DFT results

Within HSE06 hybrid DFT, LaAgOSe (P4/nmm) is found to have a computed band gap of 2.18 eV.